First-principles data

Task: estimate the r2SCAN result for InIrAm (P6̄2m).
Answer: DOS at E_F 0.79 per eV per atom

Q: What does r2SCAN+rVV10 give for ReLa₄Br₅ (C2/m)?
A: The DOS at E_F is 0.48 per eV per atom.

Q: What does r2SCAN give for Al₂Cu₄Ca₃ (C2/m)?
A: The DOS at E_F is 0.48 per eV per atom.

Q: What does r2SCAN give for Bi₃InRh₄Sr₂ (P4̄m2)?
A: The DOS at E_F is 0.65 per eV per atom.